Simulation summary

Formula	Space group	Case	Method	Remark	Result	observed
HfPd5	Cmmm, no. 65	-	PBEsol	-	ΔHf -0.65 eV atom⁻¹	-
Ag2CdZn3Ga2S8	P1	-	r2SCAN+rVV10	-	max. AOFM for longitudinal acoustic waves 3.46 10⁻¹⁵ s³/kg; Brillouin figure (n⁷p²/ρv)_max 157 10⁻⁹ m² s/kg; pressure coefficient of the mean refractive index 1.74 10⁻³ per GPa; highest photoelastic stress coefficient 25.4 per TPa	-
InPd4Nb	C2/m, no. 12	-	r2SCAN	-	V/N 16.0 Å³ per atom	-
GeS2O6	P21/c, no. 14	holes	r2SCAN+SOC	The holes are so heavy that they may hop rather than move in bands, which the calculation assumes	thermoelectric power at 900 K and a carrier density of 1e+18 cm⁻³ 889 uV/K; thermoelectric power at 900 K and a carrier density of 1e+19 cm⁻³ 690 uV/K; thermoelectric power at 900 K and a carrier density of 1e+20 cm⁻³ 492 uV/K; thermoelectric power at 900 K and a carrier density of 1e+21 cm⁻³ 293 uV/K	-
ordered Sr0.5Ca0.5F2	P4/mmm, no. 123	(3,3) superlattice	r2SCAN	-	V/N 14.8 Å³ per atom	-
HfO2(110) [Pca21]/cubic CdS(110) interface	-	-	r2SCAN+rVV10 with HSE06 band edges	-	barrier height for holes going from HfO2 to CdS -1.39 eV; barrier height for electrons going from CdS to HfO2 2.54 eV	-
hexagonal BN(0001) deposited on cubic PbS(100)	-	-	r2SCAN+rVV10	-	interfacial work of separation 0.371 J m⁻²; shortest interatomic distance across the interface 3.45 Å; interfacial dipole energy -0.249 eV	-
delafossite silver ferrite	R-3m, no. 166	-	r2SCAN+U	-	max. atomic moment 4.01 μB; magnetization 0.00 T; ferromagnetic stabilization energy relative to the lowest competing magnetic order -12 meV per magnetic atom	-
Bi2Te3-type indium(III) telluride	-	-	r2SCAN+rVV10	-	volumetric mass density 6.57 g cm⁻³; E_compound − E_competing phases 50 meV per atom; E_coh 2.93 eV atom⁻¹; Fermi-level density of states 0.22 per eV per atom	In2Te3 (F-43m): density = 5.75 g/cm³, cohesive energy = 2.72 eV per atom (heats of formation)
Al4Au3Cu7	C2/m, no. 12	-	r2SCAN	-	reflectance at 450 nm 52 %; reflectance at 550 nm 49 %; reflectance at 633 nm 60 %; reflectance at 650 nm 63 %	-
GaNi14Si	P4/mmm, no. 123	-	r2SCAN	-	ρλ along the worst axis 11.5 ×10⁻¹⁶ Ω m²; degree of spin polarization of the current 52 %	-
InIr2Ta2Sb	I-42d, no. 122	-	r2SCAN	-	centroid of the Ta-projected phonon DOS 143 1/cm; centroid of the Ir-projected phonon DOS 146 1/cm; centroid of the In-projected phonon DOS 158 1/cm; centroid of the Sb-projected phonon DOS 171 1/cm	-